DFT results

| compound | symmetry | system | method | result |
|---|---|---|---|---|
| monoclinic CaNbF<sub>7</sub> | P2<sub>1</sub>/m, No. 11 | - | r²SCAN | hole mass (along b) 2.2 m_e; hole mass (at 12° from a) 10 m_e; hole mass (at 12° from the normal to the ab plane) 16 m_e |
| orthorhombic MgPd<sub>5</sub> | Cmmm, No. 65 | (001) biaxial strain, ε<sub>∥</sub> = +2.4%, ε<sub>⊥</sub> = 0 | r²SCAN | theoretical band gap 0.00 eV |
| monoclinic K<sub>4</sub>BaGe<sub>3</sub>O<sub>9</sub> | C2, No. 5 | - | r²SCAN | gap slope with pressure 71.0 meV/GPa; theoretical gap slope with log volume -3.55 eV; theoretical least direct gap slope with log volume -3.97 eV; hydrostatic bulk modulus 50.0 GPa |
| V2FeRu3 | P4/mmm | - | r²SCAN | plasma frequency 3.77 eV; rms Fermi velocity 3.07 ×10⁵ m/s; resistivity times mean free path 11.9 ×10⁻¹⁶ Ω m²; lowest plasma frequency 2.95 eV; highest plasma frequency 4.12 eV; resistivity times mean free path along best axis 10.1 ×10⁻¹⁶ Ω m² |
| tetragonal TaAs | I4<sub>1</sub>md, No. 109 | - | optPBE-vdW | theoretical band gap 0.00 eV |
| cubic Sc<sub>6</sub>CdGaC<sub>2</sub> | Fm-3m, No. 225 | - | r²SCAN | volume 18.3 Å³/atom |
| TiTaMo | C2/m | - | r²SCAN | elastic constant (C44) 63.3 GPa; elastic constant (C55) 79.0 GPa; elastic constant (C66) 79.7 GPa; elastic constant (C15) 2.4 GPa; elastic constant (C25) -3.9 GPa; elastic constant (C35) -2.7 GPa |
| rhombohedral CdAlSbTe | R3m, No. 160 | Te<sub>Sb</sub> center | r²SCAN+rVV10 with HSE06 band edges | transition level above valence band (+1/0) 1.76 eV; transition level below conduction band (+1/0) 0.01 eV |
| tetragonal IrAu<sub>8</sub> | I4/mmm, No. 139 | - | r²SCAN | nearest neighbours (Au–Au) 2.85 Å; nearest neighbours (Ir–Au) 2.87 Å |
| Fe4Co8AlSi3 | R-3m | - | r²SCAN | field gradient Vzz (Al) 0.26 ×10²¹ V/m²; field gradient's asymmetry (Al) 0.00; quadrupole coupling size (Al) 0.917 MHz; highest NQR line (Al) 0.275 MHz |
| SrSnF6 | P312 | - | r²SCAN | elastic constant (C11) 28.7 GPa; elastic constant (C12) 17.3 GPa; elastic constant (C13) 27.3 GPa; elastic constant (C33) 64.0 GPa; elastic constant (C44) 33.7 GPa; elastic constant (C15) 10.3 GPa |
| TiAs2O7 | C2/c | interstitial Ti | HSE06 | transition level above valence band (+4/+3) 2.10 eV; transition level below conduction band (+4/+3) 2.48 eV; transition level above valence band (+3/+2) 3.90 eV; transition level below conduction band (+3/+2) 0.68 eV |
| L12 U<sub>3</sub>Si | - | - | r²SCAN | mean Bader charge (U) 0.35 e; mean Bader charge (Si) -1.05 e |
| tetragonal ThSiSe | I4/mmm, No. 139 | - | r²SCAN | mean interband ε2 from 800 to 2500 nm 4.9 |
| Ag2TeCl6 | R-3 | - | r²SCAN | theoretical smallest direct gap 2.797 eV |
| tetragonal MgSeO<sub>4</sub> | I-4, No. 82 | - | r²SCAN | mean electron effective mass 0.65 m_e |